{"compound": "CaPb3Te4", "space_group": "Cmmm", "method": "r2SCAN+rVV10", "a-axis lattice thermal conductivity at 300 K (r2SCAN, phonon BTE) [W/m·K]": 1.47, "b-axis lattice thermal conductivity at 300 K from the Boltzmann transport equation with r2SCAN [W/m·K]": 1.38, "κ_L along c at 300 K (r2SCAN-BTE) [W/m·K]": 1.60, "phonon mean-free-path at a normalised accumulated thermal conductivity of 0.5 at 300 K (Peierls–Boltzmann equation, r²SCAN) [nm]": 13.5, "mean κ_lat at 300 K with no phonon–isotope scattering (r2SCAN phonon BTE) [W/m·K]": 1.49, "four-phonon scattering fraction for heat-carrying modes at 300 K from the Boltzmann transport equation with r2SCAN [%]": 14.6}
{"compound": "In6WO12", "space_group": "R-3, No. 148", "method": "DFT (r2SCAN)", "a-axis lattice thermal conductivity at 300 K (r2SCAN, phonon BTE) [W/m·K]": 3.24, "b-axis lattice thermal conductivity at 300 K from the Boltzmann transport equation with r2SCAN [W/m·K]": 3.24, "κ_L along c at 300 K (r2SCAN-BTE) [W/m·K]": 4.05, "phonon mean-free-path at a normalised accumulated thermal conductivity of 0.5 at 300 K (Peierls–Boltzmann equation, r²SCAN) [nm]": 38.2, "mean κ_lat at 300 K with no phonon–isotope scattering (r2SCAN phonon BTE) [W/m·K]": 3.51, "four-phonon scattering fraction for heat-carrying modes at 300 K from the Boltzmann transport equation with r2SCAN [%]": 6.6}
{"compound": "HgCd2SeS2", "space_group": "Cmc2_1, No. 36", "method": "r2SCAN+rVV10", "a-axis lattice thermal conductivity at 300 K (r2SCAN, phonon BTE) [W/m·K]": 0.85, "b-axis lattice thermal conductivity at 300 K from the Boltzmann transport equation with r2SCAN [W/m·K]": 0.95, "κ_L along c at 300 K (r2SCAN-BTE) [W/m·K]": 1.15, "phonon mean-free-path at a normalised accumulated thermal conductivity of 0.5 at 300 K (Peierls–Boltzmann equation, r²SCAN) [nm]": 9.0, "mean κ_lat at 300 K with no phonon–isotope scattering (r2SCAN phonon BTE) [W/m·K]": 0.99, "four-phonon scattering fraction for heat-carrying modes at 300 K from the Boltzmann transport equation with r2SCAN [%]": 33.2}
{"compound": "dolomite-type SrMg(CO3)2", "method": "DFT (r2SCAN)", "a-axis lattice thermal conductivity at 300 K (r2SCAN, phonon BTE) [W/m·K]": 2.58, "b-axis lattice thermal conductivity at 300 K from the Boltzmann transport equation with r2SCAN [W/m·K]": 2.58, "κ_L along c at 300 K (r2SCAN-BTE) [W/m·K]": 1.94, "phonon mean-free-path at a normalised accumulated thermal conductivity of 0.5 at 300 K (Peierls–Boltzmann equation, r²SCAN) [nm]": 5.6, "mean κ_lat at 300 K with no phonon–isotope scattering (r2SCAN phonon BTE) [W/m·K]": 2.38, "four-phonon scattering fraction for heat-carrying modes at 300 K from the Boltzmann transport equation with r2SCAN [%]": 33.9}
{"compound": "AlSiO3", "space_group": "P-31m, No. 162", "method": "r2SCAN+rVV10", "a-axis lattice thermal conductivity at 300 K (r2SCAN, phonon BTE) [W/m·K]": 72.29, "b-axis lattice thermal conductivity at 300 K from the Boltzmann transport equation with r2SCAN [W/m·K]": 72.29, "κ_L along c at 300 K (r2SCAN-BTE) [W/m·K]": 47.33, "phonon mean-free-path at a normalised accumulated thermal conductivity of 0.5 at 300 K (Peierls–Boltzmann equation, r²SCAN) [nm]": 146.7, "mean κ_lat at 300 K with no phonon–isotope scattering (r2SCAN phonon BTE) [W/m·K]": 64.34, "four-phonon scattering fraction for heat-carrying modes at 300 K from the Boltzmann transport equation with r2SCAN [%]": 1.9}
{"compound": "ilmenite sodium metabismuthate", "space_group": "R-3, No. 148", "method": "DFT (r2SCAN)", "a-axis lattice thermal conductivity at 300 K (r2SCAN, phonon BTE) [W/m·K]": 6.48, "b-axis lattice thermal conductivity at 300 K from the Boltzmann transport equation with r2SCAN [W/m·K]": 6.48, "κ_L along c at 300 K (r2SCAN-BTE) [W/m·K]": 2.39, "phonon mean-free-path at a normalised accumulated thermal conductivity of 0.5 at 300 K (Peierls–Boltzmann equation, r²SCAN) [nm]": 32.9, "mean κ_lat at 300 K with no phonon–isotope scattering (r2SCAN phonon BTE) [W/m·K]": 5.12, "four-phonon scattering fraction for heat-carrying modes at 300 K from the Boltzmann transport equation with r2SCAN [%]": 8.0}